We ran r2SCAN on O₃Ta₂ (space group P4/m, No. 83) (plane: (0 0 1), along: 1 0 0) and found that its ideal strength τ_max for (001)[100] shear is 15.5 GPa and its γ at τ_max is 25 %. When InPS₃Se (space group P1, No. 1) (-3% strain applied along the [001] axis) is calculated with r2SCAN, the d_max from S to its first coordination shell is 2.051 Å and the strain averaged over the two transverse directions is 0.940 %. When CGd₂N₂O₂ (space group P3̄m1, No. 164) (+0.75% (0001) biaxial strain) is calculated with HSE06+BSE (remark: doubtful), the binding energy of the lowest Q = 0 exciton is 0.677 eV and the index of refraction n at a wavelength of 589 nm accounting for electron-hole attraction is 2.055. When Li2PbGeS4 (space group I-42m) is calculated with PBE, the calculated band gap is 2.20 eV. Measurements on it find a band gap of 2.41 eV (tetragonal). When B₄CsK₂O₁₀P (space group P1̄, No. 2) is calculated with r2SCAN, the heat of formation is -2.56 eV/atom. We ran SevenNet-l3i5 (machine-learned potential) on AgRhS₂ (space group R3̄m, No. 166) and found that its bulk modulus B is 79 GPa. We ran HSE06 on Mg₂S₄TeZn₃ (space group R3m, No. 160) (+1.5% (0001) biaxial strain, out-of-plane dimension fixed) and found that its min. optical phonon freq. at Γ (imag. as negative) is 33.29 1/cm. When As₂LiMn₂Na (space group P4/nmm, No. 129) is calculated with r2SCAN, the total magnetic moment per atom is 0.00 Bohr magnetons per atom. When Hf₃MoN₆ (space group Ibca, No. 73) is calculated with r2SCAN, the volume per atom is 12.2 Å³/atom. We ran r2SCAN on Bi₂ClO₄Y (space group P4/mmm, No. 123) and found that its Y c-axis RMS displacement at 298 K is 0.088 Å, its √⟨u_⊥c²⟩ of Y at 298 K is 0.070 Å, its Bi c-axis RMS displacement at 298 K is 0.077 Å, its √⟨u_⊥c²⟩ of Bi at 298 K is 0.074 Å, its O c-axis RMS displacement at 298 K is 0.095 Å and its √⟨u_⊥c²⟩ of O at 298 K is 0.079 Å. When AgAl₅S₈ (space group F4̄3m, No. 216) is calculated with r2SCAN, the volume per atom is 18.5 Å³/atom. When ScAgGa2 (space group P4/mmm) is calculated with r2SCAN, the volume-normalized absorption cross section of a small nanosphere in water (400–700 nm) is 16 μm²/μm³ and the volume-normalized absorption cross section of a small nanosphere in water (700–1350 nm) is 5.7 μm²/μm³. We ran r2SCAN+SOC on InO₄V (space group Cmcm, No. 63) (-0.8% strain applied along the [100] axis) and found that its calculated min. direct gap is 3.615 eV. When Ba₂SSb₂Sr₂ (space group I4/mmm, No. 139) is calculated with r2SCAN+rVV10 shifted to the HSE06 gap, the n_∞ is 2.80, the high-frequency relative permittivity is 7.86, the index of refraction n for 589 nm light is 3.55, the optical anisotropy Δn in the long-wavelength limit is 0.143, the birefringence at 589 nm is 0.228 and the direct optical absorption onset E_onset at 1 μm⁻¹ is 1.29 eV. We ran r2SCAN + SOC on Sr2PbZrO6 (space group P21/c) and found that its energy separation of the spin-split valence bands is 0.00 meV, its valence-band spin-splitting strength α_v is 0.00 eV Å, its CB spin splitting is 0.00 meV and its k-linear conduction-band spin-splitting coefficient is 0.00 eV Å. When neodymium nitride (100) on a boron suboxide (011̄2) substrate is calculated with r2SCAN+rVV10 with HSE06 band edges (remark: 4f levels left out), the hole barrier from NdN into B₆O is 0.40 eV and the electron barrier from B₆O into NdN is -1.90 eV. We ran HSE06 + SOC on electron carriers in O₃SrZn₂ (space group Immm, No. 71) and found that its Seebeck coefficient S at T = 900 K and doping concentration 1e+18 cm⁻³ is -487 uV/K, its Seebeck coefficient S at T = 900 K and doping concentration 1e+19 cm⁻³ is -292 uV/K and its Seebeck coefficient S at T = 900 K and doping concentration 1e+20 cm⁻³ is -121 uV/K. When F₆Fr₂KPd (space group I4/mmm, No. 139) is calculated with r2SCAN, the occupation n_3p per K atom is 6.0, the K 3p-band center vs. VBM (occupied states) is -11.97 eV, the occupation n_4d per Pd atom is 7.9, the Pd 4d-band center vs. VBM (occupied states) is -3.08 eV, the occupation n_2p per F atom is 5.7 and the F 2p-band center vs. VBM (occupied states) is -3.52 eV. When As₂CsTa (space group I4̄2d, No. 122) is calculated with TASK, the calculated min. direct gap is 0.617 eV. We ran r2SCAN on GeRh₃Y₂ (space group P6₃/mmc, No. 194) and found that its mean net atomic charge of Y from Bader analysis is 1.60 e, its mean net atomic charge of Rh from Bader analysis is -1.03 e and its mean net atomic charge of Ge from Bader analysis is -0.11 e. We ran r2SCAN+rVV10 on P213 CoSi(110) on I-42d AgGaS2(101) and found that its closest atomic contact across the interface is 2.15 Å and its interfacial dipole shift is 0.34 eV. We ran r2SCAN+rVV10 on Au₂Sb₂Sr (space group P4/nmm, No. 129) and found that its interband contribution to ε_2 at 0.5 eV is 31, its interband contribution to ε_2 at 0.75 eV is 26, its interband contribution to ε_2 at 1 eV is 14, its interband contribution to ε_2 at 1.25 eV is 12, its interband contribution to ε_2 at 1.5 eV is 13 and its interband contribution to ε_2 at 2 eV is 17. We ran r2SCAN on P₃Pt₂Sr₃ (space group Cmcm, No. 63) and found that its worst-axis ρ_0λ is 139 ×10⁻¹⁶ Ω m². We ran r2SCAN+rVV10 with HSE06 band edges on a copper vacancy defect in C₆H₅Cu₂N₅ (space group P2₁/c, No. 14) (4e (0.02, 0.07, 0.09), μ_i from equilibrium with the host's decomposition phases) and found that its E_form at the VBM (q = -1) is 2.71 eV. We ran r2SCAN on AlGaSc₂ (space group Pmma, No. 51) and found that its electric field gradient V_zz at Ga is -0.49 ×10²¹ V/m², its η_Q(Ga) is 0.62, its Ga NQCC (absolute value) is 2.02 MHz, its highest Ga NQR frequency is 1.07 MHz, its electric field gradient V_zz at Al is 0.12 ×10²¹ V/m² and its η_Q(Al) is 0.29. When AgRhSr₂ (space group Amm2, No. 38) is calculated with r2SCAN, the ħω_p is 1.42 eV, the r.m.s. Fermi speed is 3.00 ×10⁵ m/s, the electrical resistivity times electron MFP is 84.4 ×10⁻¹⁶ Ω m², the minimum unscreened plasma frequency is 1.42 eV, the maximum plasma frequency is 1.43 eV and the resistivity × MFP along the best axis is 69.7 ×10⁻¹⁶ Ω m². We ran r2SCAN on AlAu₅In₄ (space group P1, No. 1) and found that its average QTAIM atomic volume of Au is 23.9 Å^3, its average QTAIM atomic volume of In is 21.0 Å^3 and its average QTAIM atomic volume of Al is 7.3 Å^3. When spinel Cr₂MgS₄ is calculated with r2SCAN, the η_Q(S) is 0.00, the S NQCC (absolute value) is 1.33 MHz and the highest S NQR frequency is 0.665 MHz. We ran CHGNet 0.3.0 (machine-learned potential) on Ag₃F₇Zn₂ (space group I4/mmm, No. 139) (under 16 GPa pressure) and found that its volume per atom is 12.0 Å³/atom. When spinel CdSe₄Y₂ is calculated with HSE06, the calculated band gap is 1.48 eV. When CrFe₆Ge (space group P4/mmm, No. 123) is calculated with r2SCAN, the electric field gradient V_zz at Cr is 0.09 ×10²¹ V/m², the η_Q(Cr) is 0.00, the Cr NQCC (absolute value) is 0.331 MHz, the highest Cr NQR frequency is 0.165 MHz, the electric field gradient V_zz at Ge is 0.38 ×10²¹ V/m² and the η_Q(Ge) is 0.00. When B₄Ta₂V (space group Immm, No. 71) is calculated with PBEsol, the volume per atom is 9.7 Å³/atom.